Within DFT (r2SCAN), substitutional Co on the Tl site (site 1 of 2) in RbScTl2Cl6 (R3) (substituted fraction x = 1/6) is found to have a mean distance from the doped site to its 6 nearest neighbours of 3.029 Å and a change in volume per atom of -4.758 %.
Substitutional Re on the Ru site in rutile ruthenium oxide (substituted fraction x = 1/8) was studied in DFT (r2SCAN), where its mean distance from the doped site to its 6 nearest neighbours equals 1.935 Å.